DFT results

compound, case, method, remark, result
melt-quenched amorphous Te₃₃.₃₃O₆₆.₆₇, interstitial K (Kᵢ), HSE06 hybrid DFT, this method failed its lab check; a learned potential made the glass; the carrier often lies away from the defect, "std. dev. of the +1/0 charge transition level (above VBM, over sites) 0.10 eV"
amorphous Si3N4, In on Si's site, HSE06 hybrid DFT, this method failed its lab check in oxides; a learned potential made the glass; the carrier often lies away from the defect, "std. dev. of the 0/-1 charge transition level (above VBM, over sites) 0.34 eV; std. dev. of the -1/-2 charge transition level (above VBM, over sites) 0.24 eV; std. dev. of the -2/-3 charge transition level (above VBM, over sites) 0.43 eV; std. dev. of the -1/-3 charge transition level (above VBM, over sites) 0.21 eV"
melt-quenched amorphous Ga₄₀O₆₀, Zn replacing Ga (ZnGa), HSE06 hybrid DFT, this method failed its lab check; a learned potential made the glass, "std. dev. of the 0/-1 charge transition level (above VBM, over sites) 0.17 eV"
melt-quenched amorphous Hf₁₈.₁₈Si₁₈.₁₈N₁₈.₁₈O₄₅.₄₅, F replacing O (FO), HSE06 hybrid DFT, this method failed its lab check in oxides; a learned potential made the glass, "std. dev. of the 0/-1 charge transition level (above VBM, over sites) 0.67 eV; std. dev. of the +1/-1 charge transition level (above VBM, over sites) 0.31 eV"
melt-quenched amorphous La₄₀O₆₀, H replacing O (HO), HSE06 hybrid DFT, this method failed its lab check; a learned potential made the glass; the carrier often lies away from the defect, "std. dev. of the 0/-1 charge transition level (above VBM, over sites) 0.05 eV; std. dev. of the +1/-1 charge transition level (above VBM, over sites) 0.11 eV"
melt-quenched amorphous Al₂₅Hf₁₂.₅O₆₂.₅, interstitial F (Fᵢ), HSE06 hybrid DFT, this method failed its lab check; a learned potential made the glass, "std. dev. of the 0/-1 charge transition level (above VBM, over sites) 0.21 eV"
melt-quenched amorphous La₂₀Al₂₀O₆₀, W replacing Al (WAl), HSE06 hybrid DFT, this method failed its lab check; a learned potential made the glass, "std. dev. of the +3/+2 charge transition level (above VBM, over sites) 0.20 eV; std. dev. of the +2/+1 charge transition level (above VBM, over sites) 0.39 eV; std. dev. of the +1/0 charge transition level (above VBM, over sites) 0.36 eV; std. dev. of the 0/-1 charge transition level (above VBM, over sites) 0.25 eV; std. dev. of the +2/0 charge transition level (above VBM, over sites) 0.25 eV"
amorphous Si2N2O, W on Si's site, HSE06 hybrid DFT, this method failed its lab check in oxides; a learned potential made the glass, "std. dev. of the +2/+1 charge transition level (above VBM, over sites) 0.36 eV; std. dev. of the +1/0 charge transition level (above VBM, over sites) 0.29 eV; std. dev. of the 0/-1 charge transition level (above VBM, over sites) 0.21 eV"
melt-quenched amorphous Ge₃₃.₃₃O₆₆.₆₇, Ru replacing Ge (RuGe), HSE06 hybrid DFT, this method failed its lab check; a learned potential made the glass; often metastable, "std. dev. of the -1/-2 charge transition level (above VBM, over sites) 0.23 eV"
melt-quenched amorphous Hf₃₃.₃₃O₆₆.₆₇, Ag replacing Hf (AgHf), HSE06 hybrid DFT, this method failed its lab check; a learned potential made the glass, "std. dev. of the 0/-1 charge transition level (above VBM, over sites) 0.17 eV; std. dev. of the -1/-2 charge transition level (above VBM, over sites) 0.31 eV; std. dev. of the -2/-3 charge transition level (above VBM, over sites) 0.34 eV"
amorphous La2Hf2O7, electrons trapped by the film itself, HSE06 hybrid DFT, this method failed its lab check; a learned potential made the glass, "std. dev. of the 0/-1 charge transition level (above VBM, over sites) 0.20 eV; std. dev. of the -1/-2 charge transition level (above VBM, over sites) 0.21 eV; std. dev. of the 0/-2 charge transition level (above VBM, over sites) 0.20 eV"
melt-quenched amorphous Zn₂₀Sn₂₀O₆₀, missing O atom (VO), HSE06 hybrid DFT, this method failed its lab check; a learned potential made the glass; only 3 of 6 sites gave a value; often metastable, "std. dev. of the 0/-2 charge transition level (above VBM, over sites) 0.18 eV"